compound, symmetry, system, functional, density of states N(E) averaged over approximately EF ± 0.4 eV [states/eV per atom]
Hf2Ga3Si, Fddd, -, r²SCAN-L, 0.631
nickel monoboride, C2/c, "Ga substitutional on B, site fraction 1/16", r²SCAN, 0.435